First-principles data

Fe3Ni (I4/mmm) by r²SCAN → V_zz(Ni) 1.79 ×10²¹ V/m², η_Q(Ni) 0.00, Ni quadrupolar coupling constant C_Q (absolute value) 7.00 MHz, highest Ni NQR frequency 3.50 MHz
Cs2Ag2PaSe4 (C2/m) by r2SCAN+rVV10 → average volume of cesium atoms by Bader partitioning 36.9 Å3, average volume of silver atoms by Bader partitioning 20.4 Å3, average volume of protactinium atoms by Bader partitioning 21.5 Å3, average volume of selenium atoms by Bader partitioning 33.3 Å3
CuHf2Bi3 (P-4m2) by HSE06 → V/N 23.5 Å3/atom
Pd15CuIn4 (P4/mmm) by r²SCAN → average interband dielectric loss factor ε″ over the 800–2500 nm band 45